DFT results

* In(101)/Al-terminated LiAlO₂(101): r2SCAN+rVV10 with HSE06 band edges Schottky barrier Φn 2.89 eV
* a-B₀.₇Dy₀.₃O₁.₅/Si interface: r2SCAN with hybrid band edges (remark: a learned potential made the glass; this method failed its lab check; 4f levels left out) conduction band offset Ec(insulator) − Ec(semiconductor) 2.708 eV, valence band offset Ev(semiconductor) − Ev(insulator) 4.253 eV
* P4/mbm Mo3B2(100) on P-3m1 Mg3Nb6O11(01-12): r2SCAN+rVV10 with HSE06 band edges (remark: this method failed a lab check: a barrier's change between two metals on one substrate) Schottky barrier Φn 0.67 eV, Schottky barrier Φp 0.51 eV
* ZrRh₃ on a GaN(101̄0) substrate: r2SCAN with HSE06 band edges (remark: this method failed its lab check) Schottky barrier Φn 1.21 eV, Schottky barrier Φp 1.95 eV
* hexagonal Ti(0001)/tetragonal Ag₂BaGeS₄(100) interface: r2SCAN+rVV10 with HSE06 band edges (remark: this method failed a lab check: a barrier's change between two metals on one substrate) Schottky barrier Φn 0.686 eV, Schottky barrier Φp 0.941 eV
* Pm-3m LaB6(111) on P-4m2 AlInAs2(100) [zincblende (110)]: r2SCAN+rVV10 with HSE06 band edges (remark: this method failed a lab check: a barrier's change between two metals on one substrate) Schottky barrier Φn 0.66 eV, Schottky barrier Φp 0.74 eV
* a-Al₀.₈Mg₀.₂O₁.₀₂N₀.₂₅/GaN interface: r2SCAN with hybrid band edges (remark: a learned potential made the glass; this method failed a lab check: barrier for electrons) conduction band offset Ec(insulator) − Ec(semiconductor) 2.07 eV
* orthorhombic Co₂Si(100)/chalcopyrite CuAlTe₂(110) interface: r2SCAN+rVV10 with HSE06 band edges (remark: this method failed a lab check: a barrier's change between two metals on one substrate) Schottky barrier Φn 1.63 eV, Schottky barrier Φp 0.482 eV
* fcc Ag(111)/orthorhombic ScAlO₃(100) interface, fit 3: r2SCAN+rVV10 with HSE06 band edges (remark: this method failed a lab check: a barrier's change between two metals on one substrate) Schottky barrier Φn 2.62 eV, Schottky barrier Φp 3.92 eV
* cubic ZrRu(110)/cubic MnO(100) interface: r2SCAN+rVV10 with HSE06 band edges (remark: this method failed a lab check: a barrier's change between two metals on one substrate) Schottky barrier Φn 0.81 eV, Schottky barrier Φp 2.20 eV
* rock-salt NdSb(100)/tetragonal BPO₄(100) interface: r2SCAN+rVV10 with HSE06 band edges (remark: this method failed a lab check: a barrier's change between two metals on one substrate; 4f levels left out) Schottky barrier Φn 1.14 eV, Schottky barrier Φp 8.49 eV
* GaSe monolayer contacted by Tl(0001): r2SCAN+rVV10 with HSE06 band edges (remark: this method failed a lab check: a barrier's change between two contacts, against spectra) Schottky barrier Φn 0.447 eV, Schottky barrier Φp 2.54 eV
* orthorhombic ZrSi(001)/orthorhombic Sc₂S₃(001) interface: r2SCAN+rVV10 with HSE06 band edges (remark: this method failed a lab check: a barrier's change between two metals on one substrate) Schottky barrier Φn 0.230 eV, Schottky barrier Φp 1.70 eV
* P6/mmm TaB2(10-12) on Fddd BaAu2P4(011): r2SCAN+rVV10 with HSE06 band edges (remark: this method failed a lab check: a barrier's change between two metals on one substrate) Schottky barrier Φn 0.45 eV, Schottky barrier Φp 0.31 eV
* α-Pt₂Si(101)/orthorhombic Mg₂SiO₄(100) interface: r2SCAN+rVV10 with HSE06 band edges (remark: this method failed a lab check: a barrier's change between two metals on one substrate) Schottky barrier Φn 4.06 eV, Schottky barrier Φp 2.73 eV
* MoTe₂ monolayer contacted by Co(0001): r2SCAN+rVV10 with HSE06 band edges (remark: this method failed a lab check: a barrier's change between two contacts, against spectra) Schottky barrier Φn 0.625 eV, Schottky barrier Φp 0.751 eV
* Im-3m Ta(110) on P42/nmc HfO2(101), fit 2: r2SCAN+rVV10 with HSE06 band edges (remark: this method failed a lab check: a barrier's change between two metals on one substrate) Schottky barrier Φn 1.95 eV, Schottky barrier Φp 4.36 eV
* hexagonal Ta₂GaC(0001)/tetragonal Ga₂AsP(112) [zincblende (110)] interface: r2SCAN+rVV10 with HSE06 band edges (remark: this method failed a lab check: a barrier's change between two metals on one substrate) Schottky barrier Φn 0.73 eV, Schottky barrier Φp 1.03 eV
* Cu(001)/anatase-structured TiO₂(101): r2SCAN+rVV10 with HSE06 band edges Schottky barrier Φn 0.155 eV
* TaIr on BeTe(110): r2SCAN with HSE06 band edges (remark: this method failed its lab check) Schottky barrier Φn 1.67 eV, Schottky barrier Φp 0.74 eV
* TaIr₃ on a GaN(0001̄) substrate: r2SCAN with HSE06 band edges (remark: this method failed its lab check) Schottky barrier Φn 2.27 eV, Schottky barrier Φp 0.89 eV
* TiAl on a c-BN(001) substrate: r2SCAN with HSE06 band edges (remark: this method failed its lab check) Schottky barrier Φn 2.13 eV, Schottky barrier Φp 3.65 eV
* cubic TiRu(110)/cubic Cu₃NbS₄(110) interface: r2SCAN+rVV10 with HSE06 band edges (remark: this method failed a lab check: a barrier's change between two metals on one substrate) Schottky barrier Φn 0.709 eV, Schottky barrier Φp 1.87 eV
* rhombohedral Bi₃Se₄(0001)/tetragonal WO₃(001) interface: r2SCAN+rVV10 with HSE06 band edges (remark: this method failed a lab check: a barrier's change between two metals on one substrate) Schottky barrier Φn -0.347 eV, Schottky barrier Φp 2.01 eV
* ZrS₂ monolayer contacted by Mg(0001): r2SCAN+rVV10 with HSE06 band edges (remark: this method failed a lab check: a barrier's change between two contacts, against spectra) Schottky barrier Φn 0.339 eV, Schottky barrier Φp 1.65 eV
* Yb on a GaAs(110) substrate: r2SCAN with HSE06 band edges (remark: this method failed a lab check: a barrier's change between two contacts on one III–V crystal; this method failed a lab check: a barrier's change between two nitrides or other such compounds on Si or Ge) Schottky barrier Φn 0.407 eV, Schottky barrier Φp 0.819 eV; vs expt.: Yb on GaAs: Schottky barrier for electrons 0.67 eV (film, 1e+16 carriers per cm³, MOCVD-grown GaAs, metal deposited in UHV, I-V)
* CoSi on an InAlAs₂(110) substrate: r2SCAN with HSE06 band edges (remark: this method failed a lab check: a barrier's change between two contacts on one III–V crystal; this method failed a lab check: a barrier's change between two nitrides or other such compounds on Si or Ge) Schottky barrier Φn 0.45 eV, Schottky barrier Φp 0.91 eV
* Im-3m K(110) on P63/mmc MoSe2(0001): r2SCAN+rVV10 with HSE06 band edges (remark: this method failed a lab check: a barrier's change between two metals on one substrate) Schottky barrier Φn 0.384 eV, Schottky barrier Φp 1.02 eV
* B2 HoMg(100)/sulvanite-type Cu₃TaTe₄(100) interface: r2SCAN+rVV10 with HSE06 band edges (remark: this method failed a lab check: a barrier's change between two metals on one substrate; 4f levels left out) Schottky barrier Φn 0.67 eV, Schottky barrier Φp 0.96 eV
* PdSi on a Si(100) substrate, with segregated F: r2SCAN with HSE06 band edges (remark: this method failed its lab check) Schottky barrier Φn 0.63 eV, Schottky barrier Φp 0.49 eV
* V3Si on O-terminated diamond(001): r2SCAN with HSE06 band edges (remark: this method failed its lab check) Schottky barrier Φn 3.02 eV, Schottky barrier Φp 2.28 eV
* Nb(110)/MgO(110): r2SCAN+rVV10 with HSE06 band edges Schottky barrier Φn 2.46 eV